Calculated properties

petalite (AlLiSi4O10) by r2SCAN => electron Frohlich coupling 1.85, electron polaron binding 188 meV, electron polaron mass 0.76 m_e, hole Frohlich coupling 7.17, mean longitudinal polar phonon 99 meV